Computed values

1. I2Sr2Te in P-3m1, no. 164: LDA ΔE_f -1.9 eV atom⁻¹